Simulation summary

Compound, Symmetry, Method, Average volume per atom [Å³/atom]
CaLaZn2, Fm-3m, r²SCAN, 25.4
yttrium protactinium oxide YPaO4, "R-3m, No. 166", r²SCAN, 13.0
Sc3GeTe, P4/nmm, r²SCAN, 22.5
Y3LuAg2O4, Amm2, GGA-PBEsol, 17.4